{"compound": "ZnF3", "space_group": "R-3c", "method": "r²SCAN", "shear modulus [GPa]": 25.8, "Young's modulus [GPa]": 61.4, "negative ratio of transverse to axial strain": 0.19, "volumetric mass density [g cm⁻³]": 4.27, "bulk modulus of elasticity [GPa]": 28.7, "universal elastic anisotropy index": 4.3}
{"compound": "tricopper silicide", "space_group": "P63/mmc", "method": "r²SCAN", "shear modulus [GPa]": 62.2, "Young's modulus [GPa]": 166, "negative ratio of transverse to axial strain": 0.33, "volumetric mass density [g cm⁻³]": 7.80, "bulk modulus of elasticity [GPa]": 165, "universal elastic anisotropy index": 0.07}
{"compound": "Mn3Ge2", "space_group": "R-3m", "method": "r²SCAN", "shear modulus [GPa]": 70, "Young's modulus [GPa]": 159}
{"compound": "NaB15", "space_group": "I212121", "method": "r²SCAN", "shear modulus [GPa]": 201, "Young's modulus [GPa]": 452, "negative ratio of transverse to axial strain": 0.13, "volumetric mass density [g cm⁻³]": 2.53, "bulk modulus of elasticity [GPa]": 201, "universal elastic anisotropy index": 0.16, "expt.": "NaB15 (Imma): density 2.428 g/cm³ (single crystal, X-ray density from cell parameters, X-ray diffraction)"}
{"compound": "MgAu2Al", "space_group": "Fm-3m", "method": "r²SCAN", "shear modulus [GPa]": 29, "Young's modulus [GPa]": 82}
{"compound": "magnesium thiogallate", "space_group": "C2/c", "method": "r²SCAN", "shear modulus [GPa]": 28.7, "Young's modulus [GPa]": 71.4, "negative ratio of transverse to axial strain": 0.24, "volumetric mass density [g cm⁻³]": 3.29, "bulk modulus of elasticity [GPa]": 43.5, "universal elastic anisotropy index": 0.83}
{"compound": "AgCuGaF6", "space_group": "C2/c", "method": "r²SCAN", "shear modulus [GPa]": 16.6, "Young's modulus [GPa]": 45.0, "negative ratio of transverse to axial strain": 0.35, "volumetric mass density [g cm⁻³]": 4.82, "bulk modulus of elasticity [GPa]": 44.9, "universal elastic anisotropy index": 1.2}
{"compound": "Ba6Ti3Te2O18", "space_group": "Immm", "method": "r²SCAN", "shear modulus [GPa]": 68, "Young's modulus [GPa]": 171}
{"compound": "BaZnVF7", "space_group": "P21/c", "method": "r2SCAN+U", "shear modulus [GPa]": 29.3, "Young's modulus [GPa]": 76.6, "negative ratio of transverse to axial strain": 0.31, "volumetric mass density [g cm⁻³]": 4.87, "bulk modulus of elasticity [GPa]": 65.9, "universal elastic anisotropy index": 0.43}
{"compound": "MgV2(AsO4)2F2", "space_group": "P1", "method": "r2SCAN+U", "shear modulus [GPa]": 29, "Young's modulus [GPa]": 77}
{"compound": "GaTeCl", "space_group": "Pnnm", "method": "r2SCAN+rVV10", "shear modulus [GPa]": 15.4, "Young's modulus [GPa]": 37.6, "negative ratio of transverse to axial strain": 0.22, "volumetric mass density [g cm⁻³]": 4.49, "bulk modulus of elasticity [GPa]": 20.2, "universal elastic anisotropy index": 1.3, "expt.": "GaTeCl (phase not stated): density 4.17 g/cm³"}
{"compound": "La2IrPt", "space_group": "P-3m1", "method": "r²SCAN", "shear modulus [GPa]": 27.6, "Young's modulus [GPa]": 75.5, "negative ratio of transverse to axial strain": 0.37, "volumetric mass density [g cm⁻³]": 10.7, "bulk modulus of elasticity [GPa]": 93.6, "universal elastic anisotropy index": 0.38}
{"compound": "CuAlSeS", "space_group": "I212121", "method": "r2SCAN+rVV10", "shear modulus [GPa]": 34, "Young's modulus [GPa]": 90}
{"compound": "Fe7InN2", "space_group": "Fm-3m", "method": "r²SCAN", "shear modulus [GPa]": 76, "Young's modulus [GPa]": 201}
{"compound": "RbHfTi2N4", "space_group": "P21/m", "method": "r²SCAN", "shear modulus [GPa]": 104, "Young's modulus [GPa]": 257}
{"compound": "IrBi3", "space_group": "Im-3", "method": "r2SCAN+rVV10", "shear modulus [GPa]": 47.9, "Young's modulus [GPa]": 122, "negative ratio of transverse to axial strain": 0.27, "volumetric mass density [g cm⁻³]": 12, "bulk modulus of elasticity [GPa]": 89.6, "universal elastic anisotropy index": 0.26}